DFT results

compound & space group & functional & direct absorption onset at α = 1 μm⁻¹ [eV] & theoretical absorption onset energy minus bandgap [eV] & direct absorption onset at α = 10 μm⁻¹ [eV] & 589 nm absorption coefficient due to k-conserving transitions [per μm] & photovoltaic efficiency limit of a 0.5 μm film from direct optical transitions [%] \\
\hline
RaU₂O₇ & I4₁/amd, tetragonal & r2SCAN shifted to the HSE06 gap + spin-orbit coupling & 3.81 & 0.16 & 4.20 & 0.00 & 0.3 \\
C₁₃H₁₀BrN₃O₂ & P1̄, triclinic & r2SCAN+rVV10 shifted to the HSE06 gap & 3.92 & 0.05 & 3.94 & 0.00 & 0.1 \\
Ca₃MgO₄ & Cmmm, orthorhombic & r2SCAN shifted to the HSE06 gap & 5.95 & 0.34 & 6.31 & 0.00 & 0.0 \\
Na3AcBi2Se6 & C2/m & r2SCAN+rVV10 shifted to the HSE06 gap & 2.87 & 0.22 & 3.06 & 0.00 & 5.8 \\